DFT results

compound, space group, method, result
As2 Ba1 Fe1 Ir1, #119, r2SCAN, cell volume (Z = 2) 213.3 Å³
S1 Si1 U1, #129, LDA, unit cell volume (6 atoms) 105.8 Å³; volume per atom 17.64 Å³
WCo3, P-6m2, r2SCAN, cell volume V (Z = 1) 49.04 Å³
Ag4 Al2 Ga1, #6, PET-MAD-S 1.6 (machine-learned potential), unit-cell volume (14 atoms) 234.5 Å³
Rb2CaMgAs2, P-4m2, vdW-DF-cx, cell volume 188.1 Å³; number of formula units Z 1
Mg3 Sc1, #194, LDA, conventional cell volume 172.3 Å³; number of atoms in the cell 8; volume per atom 21.54 Å³
Ag1 Ca1 Fe1 P1, #129, r2SCAN, conventional cell volume (8 atoms) 152.2 Å³
WC-type ZrSe, -, r2SCAN, volume of the conventional unit cell 40.24 Å³; number of formula units Z 1
Cs2 Mn1 Te2, #72, r2SCAN, volume of the unit cell 896.9 Å³; number of atoms in the cell 20; volume per atom 44.85 Å³
Al1 Ga1 Sb2, #160, r2SCAN+rVV10, cell volume V (hexagonal axes) 346.0 Å³; number of atoms in the cell 12
La3 Ni1, #62, vdW-DF2, volume of the conventional unit cell (16 atoms) 537.0 Å³
Y3AsSb2, Fmmm, PBEsol, unit cell volume (24 atoms) 647.7 Å³; volume per atom 26.99 Å³